DFT results

Sc4SbAsSe2 (P2/m) by DFT (r2SCAN) => resistivity times mean free path along worst axis 20.0 ×10⁻¹⁶ Ω m²
MoRu2IrAl2 (I4mm) by HSE12s (remark: doubtful) => energy of mixing from MoIr3Al2 and MoRu3Al2 in the P4/mmm structure -18.08 meV/atom